Calculated properties

With PET-OMat-S (machine-learned potential), we obtain for Co2Pd2Mn (space group R3m) a unit-cell volume (hexagonal axes) of 200.6 Å³ and a number of formula units Z of 3. Calculations on beta′-MgAg with SevenNet-l3i5 (machine-learned potential) yield a conventional cell volume (2 atoms) of 37.12 Å³. Calculations on InAl4NSb4 (space group #160) with GGA-PBEsol yield a volume of the conventional unit cell (hexagonal axes) of 787.4 Å³, a number of atoms in the cell of 30 and a volume per atom of 26.25 Å³. With HISS, we obtain for Ga5PAs3Sb (space group #160) a unit cell volume (hexagonal axes) of 690.5 Å³ and a number of formula units Z of 3. Calculations on NH4Cl (space group P-43m) with DFT-LDA yield a unit cell volume (6 atoms) of 50.88 Å³. Calculations on PbSi3C2Ge2 (space group #38) with GGA-PBEsol yield a unit cell volume (Z = 2) of 271.8 Å³. Calculations on EuPdIn4 (space group #63) with r²SCAN yield a unit cell volume of 574.3 Å³ and a number of formula units Z of 4. With rev-vdW-DF2, we obtain for LiPbO(OH) (space group #129) a cell volume (10 atoms) of 121.4 Å³ and a volume per atom of 12.14 Å³. Calculations on Hg2Be4Se3Te3 (space group #156) with r²SCAN yield a cell volume V of 285.3 Å³ and a number of formula units Z of 1. Calculations on Hf2V2O8(SO4) (space group #9) with r²SCAN yield a cell volume (Z = 4) of 1132 Å³. With optPBE-vdW, we obtain for Mg3Y (space group #139) a unit cell volume (16 atoms) of 398.6 Å³. With r²SCAN, we obtain for Sc2In2Al3N7 (space group #8) a unit cell volume of 295.8 Å³ and a number of atoms in the cell of 28. Calculations on Ag2InAuSn2 (space group #115) with HISS yield a unit-cell volume (6 atoms) of 140.6 Å³. With MACE-MPA-0 (machine-learned potential), we obtain for ordered Ba0.5Ca0.5Te (space group #160) a volume of the conventional unit cell (hexagonal axes) of 465.4 Å³ and a number of atoms in the cell of 12. With r²SCAN, we obtain for TiNb2Al2 (space group #127) a unit cell volume (Z = 2) of 170.1 Å³. Calculations on Cs2AgCl3 (space group Pnma) with r2SCAN+rVV10 yield a volume of the conventional unit cell (24 atoms) of 807.8 Å³. Calculations on simple cubic Sn with r²SCAN yield a unit cell volume (1 atom) of 28.53 Å³ and a volume per atom of 28.53 Å³. With HSE, we obtain for PbGeSi4N8 (space group #82) a unit cell volume (28 atoms) of 303.3 Å³. Calculations on Fe2Co3Ni3 (space group #2) with MACE-MPA-0 (machine-learned potential) yield a cell volume V of 89.68 Å³, a number of atoms in the cell of 8 and a volume per atom of 11.21 Å³. Calculations on Ca2Fe2Ge2N (space group #12) with r²SCAN yield a conventional cell volume of 237.3 Å³ and a number of atoms in the cell of 14. With r2SCAN+rVV10, we obtain for PbCd3SeTe3 (space group Pmm2) a cell volume V of 285.9 Å³ and a number of atoms in the cell of 8. With r²SCAN, we obtain for SrPdIO6 (space group #5) a unit cell volume of 258.7 Å³, a number of formula units Z of 2 and a volume per atom of 14.37 Å³. With r²SCAN, we obtain for NaCl-type LaP a cell volume V (Z = 4) of 223.2 Å³ and a volume per atom of 27.90 Å³. Calculations on BaFe2O4 (space group #36) with HSE yield a volume of the conventional unit cell (Z = 8) of 873.0 Å³ and a volume per atom of 15.59 Å³.